Computed values

SnTlCsF6 (No. 149) / PBEsol / energy of formation -2.49 eV per atom
ZnB2O4 (C2/c), at 300 K / r²SCAN / lattice thermal conductivity within one 100 nm grain (a) 5.0 W/(m K) / lattice thermal conductivity within one 100 nm grain (b) 6.7 W/(m K) / lattice thermal conductivity within one 100 nm grain (c) 11 W/(m K)
Mo6Ta5Ti (No. 71) / r²SCAN / states at Fermi level with spin-orbit coupling 0.88 per eV per atom
MgBiBa2O6 (No. 225) / r²SCAN / field gradient Vzz (Ba) 0.00 ×10²¹ V/m² / field gradient Vzz (Bi) 0.00 ×10²¹ V/m² / field gradient Vzz (Mg) 0.00 ×10²¹ V/m² / field gradient Vzz (O) 7.18 ×10²¹ V/m² / field gradient's asymmetry (O) 0.00 / quadrupole coupling size (O) 4.45 MHz
L12 GaFe3 (No. 221), uniaxial [111] strain of +0.75% / LDA / net moment 1.62 μB per atom
NpCr2Li3S6 (No. 12) / r2SCAN shifted to the HSE06 gap / refractive index at long wavelengths 2.77 / electronic permittivity 7.67 / refractive index at 589 nm 2.82 / birefringence at long wavelengths 0.451 / birefringence at 589 nm 0.662 / onset of direct absorption at 1 per μm 1.65 eV
ZnInTlSiTe4 (No. 23) / SevenNet-l3i5 (machine-learned potential) (remark: without LO-TO splitting) / top optical phonon 326 cm⁻¹
Kr (No. 194) / HSE06+D3 / mean electron mass 0.52 electron masses [experimental value: Kr (solid, Fm-3m): electron mass 0.5 m_e (from Wannier series of methyl iodide impurity, impurity absorption spectra)]
Ga2Ni8Si (No. 12) / r²SCAN / electrons per atom (filled shells, Ni 3d) 8.9 / band centre from the Fermi level (filled shells, Ni 3d) -1.98 eV / electrons per atom (filled shells, Ga 4s) 1.2 / band centre from the Fermi level (filled shells, Ga 4s) -7.77 eV / electrons per atom (filled shells, Ga 4p) 2.6 / band centre from the Fermi level (filled shells, Ga 4p) -4.45 eV
Au (111) deposited on Sb2Te3 (0001) / r2SCAN+rVV10 / shortest distance across 2.78 Å / interface dipole 0.833 eV
non-crystalline Si0.48C0.12N0.4 (mass density 2.466 g cm⁻³) / r²SCAN (remark: a learned potential made the glass) / static dielectric constant 9.368
Mg4RhAu3 (P4/mmm) / r²SCAN / interband ε2 (0.5 eV) 75 / interband ε2 (0.75 eV) 55 / interband ε2 (1 eV) 53 / interband ε2 (1.25 eV) 38 / interband ε2 (1.5 eV) 27 / interband ε2 (2 eV) 13
TiHTeI (R3m) / r2SCAN+rVV10 / nearest neighbours (Ti–H) 2.08 Å / nearest neighbours (Ti–Te) 2.79 Å / nearest neighbours (H–I) 2.86 Å
Tl2Np2PuS6 (C2/m) / r2SCAN+rVV10 / computed band gap 0.00 eV
Sn3TaS8 (No. 164) / LDA / density of states within about 0.4 eV of the Fermi level 0.191 states/eV per atom
ZrHfAsP (No. 187) / PET-OMat-S (machine-learned potential) / lowest optical phonon at the zone centre (negative if imaginary) 83.11 cm⁻¹
AlAg5Ca6 (No. 71) / r²SCAN / computed band gap 0.00 eV
Fr8CmO6 (P-1) / r2SCAN+rVV10 / energy of formation -1.52 eV per atom
Ag2InS3 (Fdd2) / r²SCAN / mean Bader charge (Ag) 0.48 e / mean Bader charge (In) 1.33 e / mean Bader charge (S) -0.77 e
Al2Fe3Ge (No. 194), neutral Ge vacancy, at the Ge-rich extreme / r²SCAN / unrelaxed formation energy 1.85 eV / change of net moment 0.0 μB
Ni3PtFe2Mn2 (No. 107) / LDA / density of states within about 0.2 eV of the Fermi level 1.333 states/eV per atom / spin polarisation near the Fermi level 27.33 % / largest spin moment on one atom 2.378 μB
NbIn2O3 (No. 63) / r²SCAN / volume 17.9 Å³ per atom
C15 Fe2Np (No. 227) / r²SCAN / states at the Fermi level 1.40 per eV per atom
In2SiO5 (Pnnm) / r²SCAN / electron Frohlich coupling 1.60 / electron polaron binding 108 meV / electron polaron mass 0.48 m_e / mean longitudinal polar phonon 66 meV